{"formula": "Ca₄ScGaAl₂O₁₀", "sg": "P2₁/c, no. 14", "xc": "PBEsol", "cell volume V (36 atoms) [Å³]": 437.8}
{"formula": "GeHf₂N₄", "sg": "I-42d, no. 122", "xc": "PET-MAD-S 1.6 (machine-learned potential)", "conventional cell volume (28 atoms) [Å³]": 351.6}
{"formula": "NaLi₂MnH₆", "sg": "R3, no. 146", "xc": "r2SCAN", "volume of the conventional unit cell (hexagonal axes, Z = 3) [Å³]": 270.3, "volume per atom [Å³]": 9.010}
{"formula": "spinel cadmium aluminum sulfide", "sg": "Fd-3m, no. 227", "xc": "LDA", "volume of the unit cell (56 atoms) [Å³]": 1057}
{"formula": "Tb₃NiAlS₇", "sg": "P6₃, no. 173", "xc": "PBE", "cell volume V (Z = 2) [Å³]": 490.8, "volume per atom [Å³]": 20.45}
{"formula": "NiPt₂Si₆", "sg": "P-3m1, no. 164", "xc": "r2SCAN", "unit cell volume (Z = 1) [Å³]": 135.6}
{"formula": "Nb₃Ru", "sg": "Immm, no. 71", "xc": "r2SCAN", "cell volume [Å³]": 134.2, "number of atoms in the cell": 8}
{"formula": "Tl₂AgCu₂F₇", "sg": "I4/mmm, no. 139", "xc": "r2SCAN+U", "unit cell volume [Å³]": 359.8, "number of formula units Z": 2}
{"formula": "PtPd₂Cu", "sg": "Cmmm, no. 65", "xc": "PET-OMat-S (machine-learned potential)", "volume of the conventional unit cell [Å³]": 116.6, "number of atoms in the cell": 8}
{"formula": "Ni₂P₂S₃Te₃", "sg": "Cm, no. 8", "xc": "LDA", "unit-cell volume [Å³]": 415.1, "number of formula units Z": 2, "volume per atom [Å³]": 20.76}
{"formula": "Fe₅Co₆Ga", "sg": "Immm, no. 71", "xc": "PBEsol", "conventional cell volume [Å³]": 265.8, "number of formula units Z": 2, "volume per atom [Å³]": 11.07}
{"formula": "V₂W₂Ru", "sg": "I4/mmm, no. 139", "xc": "r2SCAN", "cell volume V [Å³]": 143.5, "number of atoms in the cell": 10, "volume per atom [Å³]": 14.35}